Q: What does r2SCAN give for Sc₂Rh₃Si₅ [C2/c, no. 15]?
A: The energy above hull is 12 meV/atom, the cohesive energy is 5.69 eV/atom, the states at Fermi level is 0.34 per eV per atom, the unenhanced Sommerfeld coefficient is 7.9 mJ/(mol K²) and the density is 5.82 g/cm³.

Q: What does r2SCAN+rVV10 give for Ag₂BeSiTe₄ [I-4, no. 82]?
A: The vibrational entropy (50 K) is 62.4 J/(mol K), the vibrational entropy (100 K) is 138.4 J/(mol K), the vibrational entropy (200 K) is 244.0 J/(mol K), the vibrational entropy (298 K) is 315.2 J/(mol K), the vibrational entropy (600 K) is 448.0 J/(mol K) and the vibrational entropy (1000 K) is 548.8 J/(mol K).

Task: estimate the r2SCAN result for BaCaCuGe3 [Fmmm].
Answer: energy above hull 16 meV/atom, cohesive energy 3.86 eV/atom, states at Fermi level 0.15 per eV per atom, unenhanced Sommerfeld coefficient 2.16 mJ/(mol K²) and density 5.23 g/cm³

Task: estimate the r2SCAN result for LaAg₄Al₈ [I4/mmm, no. 139].
Answer: energy above hull 15 meV/atom, cohesive energy 3.59 eV/atom, states at Fermi level 0.31 per eV per atom, unenhanced Sommerfeld coefficient 9.5 mJ/(mol K²) and density 5.63 g/cm³

Q: What does r2SCAN give for SrNiPd₂In₄ [R-3m, no. 166]?
A: The energy above hull is 82 meV/atom, the cohesive energy is 3.50 eV/atom, the states at Fermi level is 0.37 per eV per atom, the unenhanced Sommerfeld coefficient is 6.96 mJ/(mol K²) and the density is 7.81 g/cm³.

Q: What does r2SCAN give for Nb₂Co₃Ir₃ [P-6m2, no. 187]?
A: The energy above hull is 9 meV/atom, the cohesive energy is 6.44 eV/atom, the states at Fermi level is 0.49 per eV per atom, the unenhanced Sommerfeld coefficient is 9.28 mJ/(mol K²), the density is 14.1 g/cm³ and the formation energy with spin-orbit coupling is -0.385 eV/atom.

Task: estimate the r2SCAN result for Fe₂CoPt [P4/mmm, no. 123].
Answer: energy above hull 62 meV/atom, cohesive energy 5.15 eV/atom, states at Fermi level 0.46 per eV per atom, unenhanced Sommerfeld coefficient 4.32 mJ/(mol K²), density 11.96 g/cm³ and formation energy with spin-orbit coupling -0.210 eV/atom

Q: What does r2SCAN give for CuInW₂O₈ [C2/c, no. 15]?
A: The isochoric heat capacity (50 K) is 41 J/(mol K), the isochoric heat capacity (100 K) is 101 J/(mol K), the isochoric heat capacity (200 K) is 181 J/(mol K), the isochoric heat capacity (298 K) is 226 J/(mol K), the isochoric heat capacity (600 K) is 275 J/(mol K) and the isochoric heat capacity (1000 K) is 290 J/(mol K).

Task: estimate the r2SCAN+rVV10 result for Ta₂WTe₆ [C2/m, no. 12].
Answer: energy above hull 34 meV/atom, cohesive energy 4.74 eV/atom, states at Fermi level 0.27 per eV per atom, unenhanced Sommerfeld coefficient 5.76 mJ/(mol K²), density 8.99 g/cm³ and formation energy with spin-orbit coupling -0.282 eV/atom

Q: What does r2SCAN give for YNiGa2Al4 [P4/mmm]?
A: The energy above hull is 0.0 meV/atom, the cohesive energy is 4.14 eV/atom, the states at Fermi level is 0.18 per eV per atom, the unenhanced Sommerfeld coefficient is 3.36 mJ/(mol K²) and the density is 4.78 g/cm³.

Task: estimate the r2SCAN result for LaMgB₃O₇ [Cmme, no. 67].
Answer: vibrational entropy (50 K) 6 J/(mol K), vibrational entropy (100 K) 25 J/(mol K), vibrational entropy (200 K) 79 J/(mol K), vibrational entropy (298 K) 136 J/(mol K), vibrational entropy (600 K) 286 J/(mol K) and vibrational entropy (1000 K) 421 J/(mol K)

Task: estimate the r2SCAN result for Hf₆IrAs₂ [P-62m, no. 189].
Answer: energy above hull 34 meV/atom, cohesive energy 6.51 eV/atom, states at Fermi level 0.51 per eV per atom, unenhanced Sommerfeld coefficient 10.89 mJ/(mol K²), density 13.49 g/cm³ and formation energy with spin-orbit coupling -0.843 eV/atom

Task: estimate the r2SCAN result for CrPd4Cu [P4/mmm].
Answer: energy above hull 12 meV/atom, cohesive energy 4.10 eV/atom, states at Fermi level 0.59 per eV per atom, unenhanced Sommerfeld coefficient 8.28 mJ/(mol K²) and density 10.58 g/cm³

Q: What does r2SCAN+rVV10 give for AgCu₂PdCl₆ [R-3, no. 148]?
A: The energy above hull is 47 meV/atom, the cohesive energy is 3.05 eV/atom, the states at Fermi level is 0.36 per eV per atom, the unenhanced Sommerfeld coefficient is 8.4 mJ/(mol K²) and the density is 4.42 g/cm³.

Task: estimate the r2SCAN result for Ba4SnP [P4/mmm].
Answer: energy above hull 32 meV/atom, cohesive energy 3.34 eV/atom, states at Fermi level 0.27 per eV per atom, unenhanced Sommerfeld coefficient 3.84 mJ/(mol K²), density 4.48 g/cm³ and formation energy with spin-orbit coupling -0.873 eV/atom

Q: What does r2SCAN give for TiTa2Nb [P4/mmm]?
A: The energy above hull is 58 meV/atom, the cohesive energy is 6.70 eV/atom, the states at Fermi level is 1.35 per eV per atom, the unenhanced Sommerfeld coefficient is 12.72 mJ/(mol K²), the density is 11.74 g/cm³ and the formation energy with spin-orbit coupling is 0.045 eV/atom.

Q: What does r2SCAN give for Cu2HgGeSe2S2 [C2]?
A: The vibrational entropy (50 K) is 49.6 J/(mol K), the vibrational entropy (100 K) is 118.4 J/(mol K), the vibrational entropy (200 K) is 224.8 J/(mol K), the vibrational entropy (298 K) is 296.8 J/(mol K), the vibrational entropy (600 K) is 431.2 J/(mol K) and the vibrational entropy (1000 K) is 532.0 J/(mol K).

Task: estimate the r2SCAN result for La3In2Ga [P-3m1].
Answer: energy above hull 52 meV/atom, cohesive energy 3.86 eV/atom, states at Fermi level 0.44 per eV per atom, unenhanced Sommerfeld coefficient 6.30 mJ/(mol K²) and density 6.69 g/cm³

Task: estimate the r2SCAN result for Sc2RuB6 [Pbam].
Answer: energy above hull 0.0 meV/atom, cohesive energy 6.56 eV/atom, states at Fermi level 0.10 per eV per atom, unenhanced Sommerfeld coefficient 2.07 mJ/(mol K²) and density 4.95 g/cm³

Q: What does r2SCAN give for BaPtAuSn₂ [P4/nmm, no. 129]?
A: The energy above hull is 0.0 meV/atom, the cohesive energy is 4.31 eV/atom, the states at Fermi level is 0.46 per eV per atom, the unenhanced Sommerfeld coefficient is 5.45 mJ/(mol K²), the density is 10.13 g/cm³ and the formation energy with spin-orbit coupling is -0.766 eV/atom.

Task: estimate the r2SCAN result for CaMgSn [P-62m, no. 189].
Answer: energy above hull 0.0 meV/atom, cohesive energy 3.00 eV/atom, states at Fermi level 0.005 per eV per atom, unenhanced Sommerfeld coefficient 0.036 mJ/(mol K²), density 3.79 g/cm³ and formation energy with spin-orbit coupling -0.650 eV/atom

Task: estimate the PBEsol+DMFT result for NbNi₃Si₄ [R3, no. 146].
Answer: electronic heat capacity coefficient γ 9.632 mJ/(mol K²)

Task: estimate the r2SCAN result for CuCl [Pa-3].
Answer: isochoric heat capacity (50 K) 19.0 J/(mol K), isochoric heat capacity (100 K) 34.8 J/(mol K), isochoric heat capacity (200 K) 45.0 J/(mol K), isochoric heat capacity (298 K) 47.6 J/(mol K), isochoric heat capacity (600 K) 49.2 J/(mol K) and isochoric heat capacity (1000 K) 49.6 J/(mol K)
When CuCl (F-43m) is measured, the heat capacity is 48.5 J/(mol K) (298 K).

Q: What does r2SCAN+U give for Fe₃TiO₆ [P1, no. 1]?
A: The isochoric heat capacity (50 K) is 18 J/(mol K), the isochoric heat capacity (100 K) is 67 J/(mol K), the isochoric heat capacity (200 K) is 150 J/(mol K), the isochoric heat capacity (298 K) is 192 J/(mol K), the isochoric heat capacity (600 K) is 232 J/(mol K) and the isochoric heat capacity (1000 K) is 243 J/(mol K).

Task: estimate the r2SCAN result for MgAg8Ga4 [C2/m].
Answer: energy above hull 38 meV/atom, cohesive energy 2.78 eV/atom, states at Fermi level 0.27 per eV per atom, unenhanced Sommerfeld coefficient 8.3 mJ/(mol K²) and density 8.76 g/cm³

Task: estimate the r2SCAN+rVV10 result for K2HgZnAs2 [P-6m2].
Answer: energy above hull 35 meV/atom, cohesive energy 2.22 eV/atom, states at Fermi level 0.02 per eV per atom, unenhanced Sommerfeld coefficient 0.30 mJ/(mol K²), density 4.95 g/cm³ and formation energy with spin-orbit coupling -0.503 eV/atom

Q: What does r2SCAN give for Zr₈Fe₂Pd [C2/m, no. 12]?
A: The energy above hull is 124 meV/atom, the cohesive energy is 5.42 eV/atom, the states at Fermi level is 0.81 per eV per atom, the unenhanced Sommerfeld coefficient is 20.9 mJ/(mol K²) and the density is 7.12 g/cm³.

Task: estimate the r2SCAN+rVV10, harmonic result for Er2SI2 [R-3m].
Answer: top of the phonon spectrum by r2SCAN 328 cm⁻¹, vibrational entropy at 298 K by r2SCAN 200.5 J/(mol K) and frequency of the most imaginary phonon by r2SCAN with dispersion forces (negative, or 0 if there is none) 0 cm⁻¹

Task: estimate the r2SCAN result for Ga₂SbBi [P-4m2, no. 115].
Answer: lowest optical phonon at the zone centre (negative if imaginary) 34.87 cm⁻¹, mean linear thermal expansion coefficient at 300 K 7.119 10⁻⁶/K, thermal expansion coefficient across the c axis at 300 K 6.668 10⁻⁶/K, thermal expansion coefficient along the c axis at 300 K 8.023 10⁻⁶/K, mean Grüneisen parameter at 300 K 0.778 and heat capacity at constant pressure at 300 K 96.28 J/(mol K)

Task: estimate the r2SCAN, quasi-harmonic to first order, at constant pressure, with the electrons' part, if any result for Nb₉Co₄Ge [I4/mcm, no. 140].
Answer: heat capacity at constant pressure at 300 K by r2SCAN 340 J/(mol K)

Q: What does r2SCAN, harmonic, at constant volume give for Ti₂NbB₆ [P6/mmm, no. 191]?
A: The harmonic heat capacity at 298 K by r2SCAN is 135.0 J/(mol K).

Task: estimate the PBEsol+DMFT result for Zr2CrMnCo2 [Cmcm] (+3% biaxial strain in the (100) plane, other dimensions held).
Answer: electronic heat capacity coefficient γ 54.984 mJ/(mol K²)